Simulation summary

LAK run on Sr2Ru4Si2AsP (space group Amm2) finished: electronic density of states near the Fermi level (within about 0.4 eV) = 0.438 states/eV per atom
r2SCAN meta-GGA run on WMo3 (space group R-3m) finished: electron–phonon coupling constant λ = 0.37, partial λ of the lowest three phonon branches relative to λ_tot = 23 %, critical temperature for superconductivity = 0.23 K, anisotropic Tc = 0.36 K, Tc (McMillan) = 0.26 K, Tc^AD = 0.26 K
r2SCAN with HSE06 band edges run on Sr2Ti3O8 (space group C2/m), F-for-O substitution, site 8j at 0.1 0.22 0.89, in the growth that favours it most (remark: further charges may be stable) finished: energy of formation for net charge +1 with the electron chemical potential at the VBM = -3.59 eV
r2SCAN+rVV10 run on MoSi2 (101)/Ni (001) interface finished: interfacial separation = 1.38 Å
r2SCAN+U run on CaMnSi2O6 (space group C2/c), at 300 K finished: a-axis lattice thermal conductivity of a single 100 nm grain = 3.3 W/(m·K), lattice contribution to the thermal conductivity along b within one grain of size 100 nm = 2.9 W/(m·K), κL ∥ c (within one 100 nm grain) = 6.5 W/(m·K)
HSE06 hybrid DFT run on NbNiSi2 (space group P4/nmm) finished: lowest optical phonon frequency at Γ (imaginary shown as negative) = 159.1 cm-1
HSE06 hybrid DFT run on ZnIn2ZrN4 (space group I-4) finished: mean atomic volume = 14.6 Å³ per atom
HSE06 hybrid DFT run on BaSrGa4 (space group F-43m) finished: lowest optical phonon frequency at Γ (imaginary shown as negative) = 71.65 cm-1
r2SCAN+U+rVV10 run on TlMnFeCl6 (space group P312) finished: Mn-projected spin moment magnitude from a calculation with spin-orbit coupling = 4.47 μB, Fe-projected spin moment magnitude from a calculation with spin-orbit coupling = 4.06 μB
r2SCAN meta-GGA run on Sc4SiS2 (space group Cmcm) finished: ε′(633 nm) = 3.4, imaginary part of the relative permittivity at 633 nm = 11
r2SCAN meta-GGA run on PtInSb (space group F-43m) finished: unscreened free-carrier plasma energy ħω_p = 5.07 eV, energy of the lowest-lying plasmon = 13.45 eV, solar absorptance of an opaque sample = 43 %, VLT (10 nm film) = 23 %, interband ε2 averaged over 800–2500 nm = 27
r2SCAN+rVV10 run on W (111)/single-layer SnSe2 junction (remark: the sheet didn't stay whole) finished: unrelaxed work of separation W_sep = 5.992 J m-2, interfacial spacing = 1.552 Å, work function Φ of the contact = 4.215 eV, vacuum level change (sheet-covered minus bare surface) = 1.548 eV